{"formula": "Hf2Mn2Ga", "sg": "P4/mbm", "xc": "r²SCAN", "magnetization [T]": 0.71, "spin polarization ratio at the Fermi level [%]": 14}
{"formula": "hexagonal SnV4C2Sb", "sg": "P-6m2, hexagonal", "xc": "r²SCAN", "magnetization [T]": 0.013, "spin polarization ratio at the Fermi level [%]": -15}
{"formula": "orthorhombic GaCa2Ba", "sg": "Cmcm, orthorhombic", "xc": "r²SCAN", "magnetization [T]": 0.073, "spin polarization ratio at the Fermi level [%]": 52}
{"formula": "monoclinic RhCu2BaF8", "sg": "C2/m, monoclinic", "xc": "r²SCAN", "magnetization [T]": 0.067, "spin polarization ratio at the Fermi level [%]": -100}
{"formula": "tetragonal Bi2Sc2Ba2S", "sg": "I4/mmm, tetragonal", "xc": "r²SCAN+rVV10", "magnetization [T]": 0.067, "spin polarization ratio at the Fermi level [%]": 60}
{"formula": "cubic Zn6AgCa12", "sg": "Im-3, cubic", "xc": "r²SCAN", "magnetization [T]": 0.00}
{"formula": "full-Heusler InHfRh2", "xc": "r²SCAN", "magnetization [T]": 0.081, "spin polarization ratio at the Fermi level [%]": 5}
{"formula": "BaZnGa", "sg": "P-6m2", "xc": "r²SCAN", "magnetization [T]": 0.030, "spin polarization ratio at the Fermi level [%]": -43}
{"formula": "tetragonal ScBaGe", "sg": "P4/nmm, tetragonal", "xc": "r²SCAN", "magnetization [T]": 0.11, "spin polarization ratio at the Fermi level [%]": 24}
{"formula": "Eu3BiO7", "sg": "P-1", "xc": "r²SCAN", "magnetization [T]": 1.31}
{"formula": "hexagonal Bi2FeSc6", "sg": "P-62m, hexagonal", "xc": "r²SCAN", "magnetization [T]": 0.045, "spin polarization ratio at the Fermi level [%]": 62}
{"formula": "tetragonal NiZnCuF6", "sg": "P42nm, tetragonal", "xc": "r²SCAN+U", "magnetization [T]": 0.12}
{"formula": "cubic Co3Nb3C", "sg": "Fd-3m, cubic", "xc": "r²SCAN", "magnetization [T]": 0.56, "spin polarization ratio at the Fermi level [%]": -5}
{"formula": "triclinic V3O5", "sg": "P-1, triclinic", "xc": "r²SCAN+U", "magnetization [T]": 0.71}
{"formula": "tetragonal Co2FeTi", "sg": "P4/mmm, tetragonal", "xc": "r²SCAN", "magnetization [T]": 1.34, "spin polarization ratio at the Fermi level [%]": 38}
{"formula": "NaCrVCl6", "sg": "P-31c", "xc": "r²SCAN+U", "magnetization [T]": 0.34}
{"formula": "tetragonal La3Si2", "sg": "P4/mbm, tetragonal", "xc": "r²SCAN", "magnetization [T]": 0.060, "spin polarization ratio at the Fermi level [%]": 33}
{"formula": "tetragonal PuThNa2F8", "sg": "I-4m2, tetragonal", "xc": "r²SCAN+U", "magnetization [T]": 0.39}
{"formula": "NbMnRuRh", "sg": "F-43m", "xc": "r²SCAN", "magnetization [T]": 0.96, "spin polarization ratio at the Fermi level [%]": -8}
{"formula": "trigonal NpKCsF6", "sg": "P-31c, trigonal", "xc": "r²SCAN+U", "magnetization [T]": 0.16}
{"formula": "triclinic Rh2Li6O7", "sg": "P-1, triclinic", "xc": "r²SCAN", "magnetization [T]": 0.17}
{"formula": "trigonal NpPdNiO6", "sg": "P-31c, trigonal", "xc": "r²SCAN+U", "magnetization [T]": 0.34}
{"formula": "CoPt5Cu4", "sg": "P4/mmm", "xc": "r²SCAN", "magnetization [T]": 0.25, "spin polarization ratio at the Fermi level [%]": -26}
{"formula": "monoclinic CuNa2F4", "sg": "P21/c, monoclinic", "xc": "r²SCAN+U", "magnetization [T]": 0.14}